Computed values

Crystal & Space group & Method & Remark & Result \\
\hline
plumbous oxide (PbO) & I4/mmm & r2SCAN meta-GGA & - & volume of the unit cell (8 atoms) 226.8 Å³ \\
C5H7I2N5 & Pnma & SevenNet-0+D3(BJ) (machine-learned potential) & doubtful: it relaxed to a cell whose proportions differ from the given one's by over 8% & unit cell volume (Z = 4) 999.2 Å³ \\